Computed values

compound & symmetry & case & method & initial-state contribution to the binding energy shift [eV] \\
\hline
ZrCuSiAs-type AsLaOZn & - & lanthanum 3d core state, reference: fcc lanthanum, in space group 225 & r2SCAN meta-GGA & -1.16 \\
cubic La2O3 & Ia-3 & La 3d core level, reference: fcc lanthanum, in space group 225 & r2SCAN meta-GGA & -3.92 \\